DFT results

trigonal In2GaPBi2 in P3m1 / PET-OMat-S (machine-learned potential) / unit cell volume: 199.9 Å³ / number of formula units Z: 1
tetragonal DyLiRb2Br6 in P4/mmm / PET-OMat-S (machine-learned potential) / unit cell volume (10 atoms): 347.5 Å³
monoclinic Zn3CdS3Se in Cm / r2SCAN / volume of the conventional unit cell: 346.0 Å³ / number of formula units Z: 2
tetragonal ordered Ba2.5Ca0.5Mg2 in P4/mmm / PBEsol / cell volume (10 atoms): 413.8 Å³
orthorhombic RbTl5Cl5Br in Pmmm / PBE / volume of the conventional unit cell: 432.2 Å³ / number of atoms in the cell: 12
tetragonal PbSi3 in P-4m2 / r2SCAN / volume of the unit cell: 97.37 Å³ / number of formula units Z: 1
ZnSnSeO6 in P312 / PBEsol+D3 / cell volume (Z = 1): 100.3 Å³
tetragonal NaTlS in P4/nmm / PBEsol / unit cell volume: 146.9 Å³ / number of atoms in the cell: 6 / volume per atom: 24.49 Å³
ZrNiAuAl in P-6m2 / r2SCAN / unit cell volume (Z = 2): 131.5 Å³
tetragonal SnTiCa2O6 in P4/mmm / PBEsol / unit cell volume (Z = 1): 121.8 Å³
Sc2InAl2N5 in Cm / PET-OMAD-S+D3(BJ) (machine-learned potential) / unit cell volume: 202.2 Å³ / number of formula units Z: 2
hexagonal GaSe in P6_3/mmc / MACE-MPA-0 (machine-learned potential) / cell volume (4 atoms): 87.72 Å³ / volume per atom: 21.93 Å³
rhombohedral ordered CaHg0.5Zn0.5Te2 in R3m / PBEsol / volume of the conventional unit cell (hexagonal axes, 24 atoms): 873.7 Å³
TiCo3 in Fm-3m / EAM (force field) / unit cell volume (Z = 4): 200.5 Å³
rhombohedral ordered Mg0.6Zn0.4O in R-3m / MACE-MPA-0 (machine-learned potential) / cell volume V (hexagonal axes, 30 atoms): 295.8 Å³ / volume per atom: 9.859 Å³
trigonal PbAg2AsI in P3m1 / r2SCAN+rVV10 / cell volume V (5 atoms): 137.1 Å³
tetragonal Rh2CrGe in I4/mmm / LDA / unit cell volume (8 atoms): 103.8 Å³
triclinic Hg3Cd3Mg2Se2Te6 in P1 / PBEsol / unit-cell volume: 522.1 Å³ / number of formula units Z: 1
tetragonal SnPt2Sc in I4/mmm / r2SCAN / conventional cell volume (Z = 2): 141.7 Å³
monoclinic Pd3Au4Mn2 in C2/m / r2SCAN (remark: not the ground state) / conventional cell volume: 289.2 Å³ / number of atoms in the cell: 18
orthorhombic ordered W0.5Mo0.5N in Pnnm / PET-MAD-S 1.6 (machine-learned potential) (remark: doubtful: the cells may differ in a second way, such as a distortion that only some of them made, so their differences needn't come from the stated change) / volume of the unit cell: 79.85 Å³ / number of atoms in the cell: 8 / volume per atom: 9.981 Å³
2H-LiNbS2 in P63/mmc / PBE / conventional cell volume (Z = 2): 127.1 Å³
monoclinic ThCsS2F in P2_1/m / r2SCAN / conventional cell volume (Z = 2): 318.1 Å³
NbCo3Al2 in P4/mmm / r2SCAN+rVV10 / unit cell volume: 72.28 Å³ / number of atoms in the cell: 6 / volume per atom: 12.05 Å³
orthorhombic TaVO4 in Cmc2_1 / PBEsol / unit cell volume (24 atoms): 275.3 Å³
orthorhombic Ni2LaSiGe in Fmm2 / PET-OMat-S (machine-learned potential) / unit cell volume (20 atoms): 338.4 Å³ / volume per atom: 16.92 Å³
tetragonal Ga3NbZr4 in I4/mmm / PBEsol / unit cell volume: 297.3 Å³ / number of formula units Z: 2
orthorhombic CH6CdCl3N3 in Pnma / r2SCAN+rVV10 / volume of the conventional unit cell: 815.9 Å³ / number of atoms in the cell: 56
rhombohedral DyLiO2 in R-3m / r2SCAN+rVV10 / cell volume V (hexagonal axes, Z = 3): 144.6 Å³ / volume per atom: 12.05 Å³
GeSSe in Pm / rev-vdW-DF2 / cell volume (Z = 4): 256.3 Å³
Pb2ZrTiO6 in P4/mmm / SevenNet-l3i5 (machine-learned potential) / unit cell volume: 138.0 Å³ / number of atoms in the cell: 10
tetragonal ordered Hf0.5Zr0.25Ti0.25O2 in P-42m / SevenNet-l3i5 (machine-learned potential) / cell volume: 132.2 Å³ / number of atoms in the cell: 12